First-principles data

MoGeBi (P-4m2) by r2SCAN+rVV10 -> net magnetization 0.0 μ_B/atom
Y5Mg (Cm) by r2SCAN meta-GGA -> net magnetization 0.0 μ_B/atom
Ho2PtAl3 (P63/mmc) by r2SCAN meta-GGA (remark: 4f moments left out) -> net magnetization 0.0 μ_B/atom
Ni2TiS4 (C2/m) by r2SCAN meta-GGA -> net magnetization 0.0 μ_B/atom